Calculated properties

AgCd2InS4 [I-42m], N on S's site by HSE → transition level above valence band (0/-1) 0.60 eV, transition level below conduction band (0/-1) 1.16 eV
ZnMgTe2 [P-4m2], lithium incorporated on the zinc sublattice by HSE (remark: further charges may be stable) → transition level above valence band (0/-1) 0.10 eV, transition level below conduction band (0/-1) 2.44 eV
In2TeO6 [P321], oxygen self-interstitial by r2SCAN with HSE06 band edges → transition level above valence band (+2/+1) 0.68 eV, transition level below conduction band (+2/+1) 2.40 eV, transition level above valence band (+1/0) 1.66 eV, transition level below conduction band (+1/0) 1.42 eV, transition level above valence band (0/-2) 2.97 eV, transition level below conduction band (0/-2) 0.12 eV
ZnTe, tellurium-on-zinc antisite defect by r2SCAN+rVV10 with HSE06 band edges → transition level above valence band (+2/+1) 0.16 eV, transition level below conduction band (+2/+1) 2.16 eV, transition level above valence band (+1/0) 0.58 eV, transition level below conduction band (+1/0) 1.74 eV, transition level above valence band (0/-1) 1.42 eV, transition level below conduction band (0/-1) 0.90 eV
TiSc2CaO6 [R3], calcium vacancy by HSE → transition level above valence band (+4/+3) 0.83 eV, transition level below conduction band (+4/+3) 4.37 eV
perovskite InBiO3 [Pna21], oxygen self-interstitial by HSE → transition level above valence band (0/-2) 1.54 eV, transition level below conduction band (0/-2) 2.63 eV
AlHg2CuTe4 [Pmn21], aluminum-on-copper antisite defect by r2SCAN+rVV10 with HSE06 band edges (remark: further charges may be stable) → transition level above valence band (+2/+1) 0.99 eV, transition level below conduction band (+2/+1) 0.02 eV, transition level above valence band (+1/0) 1.01 eV, transition level below conduction band (+1/0) 0.01 eV
HgCu2GeSe2S2 [C2], fluorine incorporated on the selenium sublattice by r2SCAN with HSE06 band edges → transition level above valence band (+1/0) 0.75 eV, transition level below conduction band (+1/0) 0.01 eV